DFT results

rVV10 gives Ge2S3 (R-3) a unit cell volume (hexagonal axes) of 652.6 Å³ and a number of atoms in the cell of 30.
DFT-PBEsol predicts that IrLaSr (P3m1) has a volume of the conventional unit cell of 103.0 Å³ and a number of formula units Z of 1.
DFT-PBEsol predicts that Cd₂MoZn₄ (I4/mmm) has a unit-cell volume (14 atoms) of 243.4 Å³ and a volume per atom of 17.38 Å³.
optB88-vdW predicts that rock-salt sodium bromide (Fm-3m) has a unit cell volume of 212.8 Å³, a number of formula units Z of 4 and a volume per atom of 26.59 Å³.
vdW-DF-cx predicts that GaGeTe (R-3m) has a unit cell volume (hexagonal axes, Z = 6) of 496.1 Å³.
r²SCAN+rVV10 gives Cu₂ScTe₃ (P2₁/m) a conventional cell volume of 304.7 Å³, a number of atoms in the cell of 12 and a volume per atom of 25.39 Å³.
DFT-PBEsol predicts that Al₄CuZn (I422) has a unit cell volume (Z = 2) of 182.1 Å³ and a volume per atom of 15.17 Å³.
DFT (r2SCAN) predicts that CoGe₂Pt₃Si₂ (Pm) has a cell volume V (8 atoms) of 118.1 Å³.
DFT (r2SCAN) predicts that cubic vanadium monoxide has a cell volume of 71.96 Å³ and a number of formula units Z of 4.
r²SCAN+rVV10 gives stannous sulfate (P2₁/m) a unit cell volume (Z = 2) of 174.2 Å³ and a volume per atom of 14.52 Å³.
DFT-PBEsol predicts that AgFO₂Se (P2₁/m) has a unit cell volume (Z = 2) of 155.3 Å³ and a volume per atom of 15.53 Å³.
DFT-PBE predicts that Sr2RuNbO6 (P4/mmm) has a unit cell volume of 129.7 Å³ and a number of atoms in the cell of 10.
r²SCAN+rVV10 gives Mg₄Te₅Yb (I-4) a unit cell volume (Z = 2) of 702.8 Å³.
RPBE predicts that HfZr2Ti2N5 (Immm) has a unit cell volume (20 atoms) of 227.6 Å³.
DFT (r2SCAN) gives TiW5Si4 (P4/mmm) a unit cell volume of 144.5 Å³, a number of atoms in the cell of 10 and a volume per atom of 14.45 Å³.
PET-OMat-S (machine-learned potential) predicts that AgCu₃Rh (P2/m) has a volume of the conventional unit cell (Z = 2) of 136.4 Å³ and a volume per atom of 13.64 Å³.
DFT (r2SCAN) gives BaFGaH₄ (R3) a volume of the conventional unit cell (hexagonal axes) of 286.4 Å³ and a number of atoms in the cell of 21.
SevenNet-0 (machine-learned potential) gives AlPSi (R3m) a volume of the conventional unit cell (hexagonal axes) of 375.7 Å³ and a number of atoms in the cell of 18.
DFT-PBEsol gives Sc4Hf3Zr3Co4 (P-1) a unit-cell volume of 261.5 Å³, a number of formula units Z of 1 and a volume per atom of 18.68 Å³.
DFT-PBEsol predicts that 4H-ZnS (P63mc) has a unit-cell volume of 153.9 Å³ and a number of formula units Z of 4.
DFT (LDA) gives Au2GaAlSe4 (I-42m) a cell volume of 376.7 Å³ and a number of formula units Z of 2.
DFT (r2SCAN) gives SrZnGa (Imm2) a volume of the unit cell of 282.1 Å³ and a number of formula units Z of 4.
PET-MAD-S 1.6 (machine-learned potential) predicts that spinel cadmium indate has a unit cell volume of 776.9 Å³ and a number of formula units Z of 8.
PET-MAD-S 1.6 (machine-learned potential) predicts that GeMoSi₃W (P4mm) has a cell volume of 82.36 Å³ and a number of formula units Z of 1.
PET-OMAD-S (machine-learned potential) predicts that AsGaN₃Sb₃ (P3m1) has a unit-cell volume (Z = 1) of 150.5 Å³ and a volume per atom of 18.82 Å³.
r²SCAN+D3(BJ) predicts that NbS₂Se₂W (Cm) has a unit-cell volume of 236.6 Å³, a number of atoms in the cell of 12 and a volume per atom of 19.72 Å³.
hybrid DFT (HSE06) gives AsGe₂Mg₂P₃ (C2) a unit-cell volume of 362.6 Å³ and a number of atoms in the cell of 16.
hybrid DFT (HSE06) predicts that PbHfO3 (Ima2) has a cell volume V (20 atoms) of 304.9 Å³.
vdW-DF2 predicts that ClCoTe (P2₁/m) has a conventional cell volume of 141.3 Å³ and a number of formula units Z of 2.
vdW-DF-cx gives Cu₇Si (Fm-3m) a unit-cell volume of 370.4 Å³ and a number of formula units Z of 4.
DFT (r2SCAN) gives Sr2BeMnO5 (Imma) a cell volume V (36 atoms) of 408.6 Å³.
PET-OMAD-S (machine-learned potential) predicts that Hf₃Si₄Ta₄Ti (Amm2) has a unit cell volume of 412.0 Å³ and a number of formula units Z of 2.